crystal  symmetry  case  functional  result
Fr2CeI4Br2  C2/m  -  r2SCAN+rVV10  atomic volume 44 A^3/atom
TaP₄  P4/mmm  (101) facet, 10.8 Å slab  PBEsol  DOS near EF (about ±0.2 eV) 0.453 states/eV per atom